r²SCAN+rVV10 gives RbTlBr3 (P4/mmm, no. 123) a unit-cell volume (Z = 2) of 341.4 Å³.
r²SCANh gives RaCa7W7MoO32 (C2, no. 5) a unit-cell volume (Z = 2) of 1300 Å³.
HSE06 predicts that Ru3Al2B2 (Cmmm) has a unit-cell volume (14 atoms) of 153.7 Å³ and a volume per atom of 10.98 Å³.
PET-OMAD-S (machine-learned potential) gives SnPbSi2O8 (P2/m, no. 10) a unit-cell volume (12 atoms) of 124.5 Å³.
LDA predicts that CuNi4Al5 (P4/mmm, no. 123) has a unit-cell volume (10 atoms) of 116.3 Å³.
EAM (force field) gives TaPt2Ni (I-4m2, no. 119) a unit-cell volume (8 atoms) of 115.9 Å³ and a volume per atom of 14.49 Å³.
Stillinger-Weber (force field) gives Cd3S2Se (I-4m2, no. 119) a unit-cell volume (12 atoms) of 309.1 Å³.
SevenNet-0 (machine-learned potential) predicts that L12 Ni3Mn (Pm-3m, no. 221) has a unit-cell volume (4 atoms) of 45.07 Å³.
r2SCAN predicts that ScTi2Zn6 (P6/mmm) has a unit-cell volume (9 atoms) of 139.9 Å³ and a volume per atom of 15.55 Å³.
r2SCAN predicts that BaGaGe (P-6m2, no. 187) has a unit-cell volume of 83.10 Å³, a number of formula units Z of 1 and a volume per atom of 27.70 Å³.
r2SCAN predicts that pirquitasite (Ag2ZnSnS4) (I-4, no. 82) has a unit-cell volume (16 atoms) of 367.7 Å³ and a volume per atom of 22.98 Å³.
PBE gives Co2Cu (I4/mmm) a unit-cell volume (Z = 2) of 68.07 Å³ and a volume per atom of 11.35 Å³.
revPBE+D3 gives CsYTe3O8 (R-3) a unit-cell volume (hexagonal axes, Z = 6) of 1360 Å³.
r2SCAN predicts that Cr4MnAl (P4/mmm, no. 123) has a unit-cell volume of 81.48 Å³ and a number of atoms in the cell of 6.
r2SCAN predicts that CrPd5Au6 (Immm, no. 71) has a unit-cell volume of 387.8 Å³, a number of formula units Z of 2 and a volume per atom of 16.16 Å³.
r2SCAN gives Hf4GeSi7 (P-1, no. 2) a unit-cell volume of 393.6 Å³ and a number of formula units Z of 2.